Computed values

LaPdZn₃ [No. 194] by r2SCAN -> reflectance at 450 nm 56 %, reflectance at 550 nm 58 %, reflectance at 633 nm 62 %, reflectance at 650 nm 61 %